First-principles data

Crystal, Symmetry, Method, Remark, Result
CeB, Cmcm, r2SCAN+rVV10, -, cell volume V (8 atoms) 157.8 Å³
trigonal Ca2PbCl6, P-31c, PET-OMAD-S+D3(BJ) (machine-learned potential), -, cell volume V (Z = 2) 481.1 Å³
Zn4SSe3, Pm, MACE-MPA-0+D3(BJ) (machine-learned potential), -, cell volume V 175.7 Å³; number of formula units Z 1
rhombohedral Ta2Mn3Ir, R-3m, r2SCAN meta-GGA, -, "cell volume V (hexagonal axes, Z = 3) 265.7 Å³"
Ta3NbS7Se, P3m1, PBE+D3(BJ), -, cell volume V 224.5 Å³; number of formula units Z 1
Rb2P3N3, Fmmm, DFT-LDA, doubtful: it relaxed to a cell whose proportions differ from the given one's by over 8%, cell volume V (32 atoms) 695.4 Å³
cubic Sr2FeNiO6, Fm-3m, PET-OMat-S (machine-learned potential), -, cell volume V 473.8 Å³; number of atoms in the cell 40; volume per atom 11.85 Å³
tetragonal Ca4In2O, I41/amd, DFT (PBEsol), -, cell volume V 650.3 Å³; number of formula units Z 4
VPd3, Pm-3m, DFT (PBEsol), -, cell volume V (4 atoms) 56.53 Å³
GaSb (gallium antimonide), -, PBE+D3(BJ), -, cell volume V (8 atoms) 230.4 Å³
monoclinic C11H16O2S5, P21, r2SCAN+rVV10, -, cell volume V 722.2 Å³; number of atoms in the cell 68; volume per atom 10.62 Å³
orthorhombic AgAl3, Cmcm, HSE06 hybrid DFT, -, cell volume V 268.1 Å³; number of atoms in the cell 16
FeRh2Sn, I4/mmm, SevenNet-0 (machine-learned potential), -, cell volume V 121.5 Å³; number of atoms in the cell 8
orthorhombic Mg8SeTe7, Fmm2, DFT (PBEsol), -, cell volume V 2072 Å³; number of formula units Z 4; volume per atom 32.38 Å³
tetragonal germanium arsenide, -, DFT (PBE), -, cell volume V (Z = 2) 83.98 Å³
RbAg3S2, C2/m, r2SCAN meta-GGA, -, cell volume V (24 atoms) 557.5 Å³; volume per atom 23.23 Å³
rhombohedral ScBi2SbTe6, R3m, PBE+D3(BJ), -, cell volume V (hexagonal axes) 956.2 Å³; number of formula units Z 3
NbCoNiGa, F-43m, r2SCAN meta-GGA, -, cell volume V 210.6 Å³; number of formula units Z 4
trigonal HfSiC2, P3m1, DFT (PBEsol), -, cell volume V (Z = 1) 52.15 Å³
orthorhombic GaAl2PAs2, Imm2, PBE+D3(BJ), -, cell volume V (Z = 2) 264.7 Å³
trigonal Ba3STe2, P-3m1, r2SCAN meta-GGA, -, cell volume V (Z = 1) 240.3 Å³; volume per atom 40.06 Å³
rhombohedral FrKCl2, R-3m, r2SCAN meta-GGA, -, cell volume V (hexagonal axes) 454.3 Å³; number of formula units Z 3; volume per atom 37.86 Å³
orthorhombic AcPt2As2, Pnma, r2SCAN meta-GGA, -, cell volume V (20 atoms) 429.4 Å³
monoclinic Cu2Hf2O5, P21/c, r2SCAN meta-GGA, -, cell volume V (72 atoms) 956.2 Å³
monoclinic Sr3Zn3SeTeS4, C2, BEEF-vdW, -, cell volume V 1225 Å³; number of atoms in the cell 48
Ti2SnGeO8, Cmm2, WC, -, cell volume V 258.2 Å³; number of formula units Z 2; volume per atom 10.76 Å³
orthorhombic La2AlCd, Cmmm, vdW-DF3-opt2, -, cell volume V 225.8 Å³; number of atoms in the cell 8
hexagonal GaTe, P63/mmc, HSE06+D3, -, cell volume V (8 atoms) 230.4 Å³
Zr2CuAl5, I4/mmm, DFT (PBE), -, cell volume V 269.3 Å³; number of formula units Z 2
tetragonal LaRuGe, P4/nmm, DFT (PBE), -, cell volume V (Z = 2) 134.2 Å³
orthorhombic MgSi2O5, Pnna, r2SCAN meta-GGA, -, cell volume V 460.5 Å³; number of formula units Z 4
tetragonal KCdAs, P4/nmm, LAK, -, cell volume V 171.3 Å³; number of formula units Z 2